Simulation summary

Formula & Space group & Method & Result \\
\hline
TiPtS4 & P2/m, monoclinic & PBE+rVV10L & unit cell volume 116.4 Å³; number of formula units Z 1; volume per atom 19.40 Å³ \\
Ga4TeSeS2 & P3m1 & PBE+D3(BJ) & unit cell volume (16 atoms) 391.7 Å³ \\
GaNbO2 & P-6m2, hexagonal & r²SCAN & unit cell volume (4 atoms) 48.72 Å³; volume per atom 12.18 Å³ \\
In2Se3 & P21/c, monoclinic & r2SCAN+rVV10 & unit cell volume (Z = 4) 527.8 Å³; volume per atom 26.39 Å³ \\